crystal, space group, case, method, remark, result
monoclinic ordered CuAlTe1.5S0.5, "C2, No. 5", "Mg_Al defect, at the defect's most favorable μ limit", r2SCAN+rVV10 with HSE06 band edges, -, formation energy with Fermi level at valence band top (charge 0) 1.23 eV; formation energy with Fermi level at valence band top (charge -1) 1.29 eV
monoclinic Ba2Sc2B4O11, "C2/c, No. 15", "H_i defect, at the defect's most favorable μ limit", r2SCAN with HSE06 band edges, -, formation energy with Fermi level at valence band top (charge +1) -1.65 eV; formation energy with Fermi level at valence band top (charge -1) 5.18 eV
Ga2TeSe4, I4/m, "Te vacancy, in the growth that favours it most", r2SCAN+rVV10 with HSE06 band edges, -, formation energy with Fermi level at valence band top (charge -2) 2.83 eV
tetragonal LiGeBO4, "I-4, No. 82", "Ge_B defect, at the defect's most favorable μ limit", r2SCAN with HSE06 band edges, -, formation energy with Fermi level at valence band top (charge 0) 3.01 eV; formation energy with Fermi level at valence band top (charge -1) 7.04 eV
double perovskite WMgCa2O6, -, "F_O defect, crystallographic site 4e at (0.26, 0.72, 0.45), synthesis conditions most favoring the defect", r2SCAN with HSE06 band edges, further charges may be stable, formation energy with Fermi level at valence band top (charge +1) -3.07 eV; formation energy with Fermi level at valence band top (charge 0) 0.73 eV
CaSc2O4, Fd-3m, "interstitial Sc, in the growth that favours it most", r2SCAN with HSE06 band edges, further charges may be stable, formation energy with Fermi level at valence band top (charge +3) -10.87 eV; formation energy with Fermi level at valence band top (charge +2) -6.30 eV
orthorhombic SnAg2TeS2, "Imm2, No. 44", "F_S defect, at the defect's most favorable μ limit", r2SCAN+rVV10 with HSE06 band edges, further charges may be stable, formation energy with Fermi level at valence band top (charge +1) 0.59 eV; formation energy with Fermi level at valence band top (charge -1) 1.83 eV
hexagonal Al3BC3, "P63cm, No. 185", "V_B defect, Wyckoff 4b, x = 1/3, y = 2/3, z = 0.26, at the chemical potential limit most favourable to the defect", r2SCAN with HSE06 band edges, further charges may be stable, formation energy with Fermi level at valence band top (charge -3) 9.02 eV
SrWON2, P1, "Sr vacancy, site 1a at 0.49 0.53 0.48, in equilibrium with the phases into which the crystal would decompose", r2SCAN with HSE06 band edges, -, formation energy with Fermi level at valence band top (charge +2) 2.16 eV; formation energy with Fermi level at valence band top (charge 0) 4.52 eV; formation energy with Fermi level at valence band top (charge -2) 5.62 eV
tetragonal Zr3SiO8, "I-42m, No. 121", "V_Zr defect, Wyckoff position 4d (0, 0.5, 0.25), growth conditions most favorable for the defect", r2SCAN with HSE06 band edges, further charges may be stable, formation energy with Fermi level at valence band top (charge +1) 5.67 eV; formation energy with Fermi level at valence band top (charge 0) 7.14 eV; formation energy with Fermi level at valence band top (charge -1) 8.81 eV; formation energy with Fermi level at valence band top (charge -2) 10.70 eV; formation energy with Fermi level at valence band top (charge -3) 12.19 eV; formation energy with Fermi level at valence band top (charge -4) 13.92 eV
Tl2GeSe3, P-1, "Ge on Se's site, site 2i at 0.48 0.6 0.74, in the growth that favours it most", r2SCAN+rVV10 with HSE06 band edges, further charges may be stable, formation energy with Fermi level at valence band top (charge -2) 4.22 eV
columbite Nb2MgO6, -, "F_O defect, 8d site (0.08, 0.12, 0.59), growth conditions most favorable to the defect", r2SCAN with HSE06 band edges, -, formation energy with Fermi level at valence band top (charge +1) -3.14 eV; formation energy with Fermi level at valence band top (charge -1) 5.01 eV
tetragonal ordered Hg0.25Cd0.75Te, "I-42m, No. 121", "Li_Hg defect, at the defect's most favorable μ limit", r2SCAN+rVV10 with HSE06 band edges, -, formation energy with Fermi level at valence band top (charge +1) 1.38 eV; formation energy with Fermi level at valence band top (charge 0) 0.77 eV; formation energy with Fermi level at valence band top (charge -1) 0.81 eV
cubic Nb3Sb2Te5, "I-43m, No. 217", "Se_Te defect, 8c site (0.34, 0.34, 0.34), most favorable growth conditions for this defect", r2SCAN with HSE06 band edges, -, formation energy with Fermi level at valence band top (charge 0) 0.48 eV; formation energy with Fermi level at valence band top (charge -2) 3.28 eV
monoclinic As2Se2S, "C2/m, No. 12", "N_Se defect, Wyckoff 4i, x = 0.27, y = 0, z = 0.33, growth conditions giving the defect its lowest formation energy", r2SCAN+rVV10 with HSE06 band edges, further charges may be stable, formation energy with Fermi level at valence band top (charge +1) 2.60 eV; formation energy with Fermi level at valence band top (charge -1) 2.79 eV
stannite ZnCu2SiS4, -, "V_Zn defect, at the defect's most favorable μ limit", r2SCAN with HSE06 band edges, further charges may be stable, formation energy with Fermi level at valence band top (charge -1) 2.30 eV; formation energy with Fermi level at valence band top (charge -2) 2.69 eV